Simulation summary

[r²SCAN] Sc2CoAu (P4/mmm, No. 123): states at the Fermi level = 0.43 per eV per atom
[r2SCAN+U] Sr4AmTi5O15 (C2/m, No. 12): states at the Fermi level = 0.17 per eV per atom
[r²SCAN] HfZr2Pd4As4 (Pm, No. 6): states at the Fermi level = 0.10 per eV per atom
[r²SCAN] Ti5SnSb2 (I4/mcm, No. 140): states at the Fermi level = 0.88 per eV per atom
[r²SCAN] Sc2SiAs (Cmcm, No. 63): states at the Fermi level = 0.30 per eV per atom
[r²SCAN] Hf2RuAl3 (R-3m, No. 166): states at the Fermi level = 0.74 per eV per atom
[r²SCAN] MgRu6As4 (P-6m2, No. 187): states at the Fermi level = 0.43 per eV per atom
[r²SCAN] VMn5Si2 (R-3m, No. 166): states at the Fermi level = 0.43 per eV per atom